Computed values

Formula; Symmetry; Theory; Remark; Result
WSe₂; P6₃mc; optB88-vdW; -; unit cell volume (Z = 4) 257.6 Å³
ThTe2; Pnma; r2SCAN+SOC; -; cell volume V (12 atoms) 384.1 Å³
RuRh; R-3m; DFT (PBE); -; "cell volume V (hexagonal axes, Z = 3) 84.38 Å³; volume per atom 14.06 Å³"
FeCoPd₄Ni₅; Cm; DFT (PBEsol); -; "unit cell volume 266.8 Å³; number of atoms in the cell 22; volume per atom 12.13 Å³"
Cm₂MoN₄; Fddd; r2SCAN meta-GGA; -; conventional cell volume (56 atoms) 873.6 Å³
Sn₂AsTe; P-3m1; r2SCAN+rVV10; -; "unit-cell volume 326.3 Å³; number of atoms in the cell 12"
AgAlSe2; P-4m2; r2SCAN meta-GGA; -; "volume of the unit cell 98.36 Å³; number of atoms in the cell 4"
CrB-type ZrPt; -; DFT (PBE); -; "unit cell volume 155.1 Å³; number of atoms in the cell 8"
ZnS; P3m1; r2SCAN meta-GGA; -; cell volume (Z = 8) 313.2 Å³
CaF₂; Pmc2₁; PET-MAD-S 1.6+D3(BJ) (machine-learned potential); -; "volume of the unit cell 83.55 Å³; number of formula units Z 2; volume per atom 13.93 Å³"
Co₄V₂Si₃Ge; Amm2; DFT (PBEsol); doubtful; "unit-cell volume (20 atoms) 247.4 Å³; volume per atom 12.37 Å³"
BiSBr; P-1; DFT-LDA; -; "volume of the conventional unit cell 158.1 Å³; number of formula units Z 2"